crystal, space group, functional, remark, result
Pt2Fe5Pd3, P2/m, PBEsol, another spin order may be lower, magnetic moment 16.07 μB/formula unit
Sr2BiHfO6, P21/c, r2SCAN, -, net moment 0.32 μB/formula unit
WZ indium monophosphide, -, rev-vdW-DF2, -, net magnetic moment 0.00 μB/formula unit
bismuth nickel oxide (BiNiO3), R3, r2SCAN+U, -, net moment 0.00 μB/formula unit
Rb3Fe2H9, P63/mmc, r2SCAN, -, net moment 0.00 μB/formula unit
Ag4Cr3AlO8, C2/m, r2SCAN, another spin order may be lower, total magnetic moment 3.01 μB/formula unit
Dy4NiAl, F-43m, r2SCAN, 4f moments left out, net moment 0.00 μB per formula unit
HfVC, P4/nmm, r2SCAN, -, total magnetic moment per formula unit 0.00 μB
Th4C3O, Pm-3m, PBE, -, magnetic moment per formula unit 0.00 μB
Ba4La2Cu2O9, P-4n2, r2SCAN, -, net moment per formula unit 0.00 μB
TlLuOS, P-3m1, r2SCAN+rVV10, -, magnetic moment 0.00 μB/formula unit
CeWO4, C2/c, PBEsol+SOC, another spin order may be lower, total spin moment 0.83 μB/formula unit
Nb2In, P-3m1, r2SCAN, -, magnetic moment per formula unit 0.00 μB
stannite CuZn2GaSe4, I-42m, r2SCAN+rVV10, -, total spin moment per formula unit 0.00 μB
AgMnF5, C2/c, r2SCAN+U, -, total spin moment 3.00 μB/formula unit
CsTa3Si6N12, P-62m, r2SCAN, the magnetic order is undecided, magnetic moment 0.51 μB per formula unit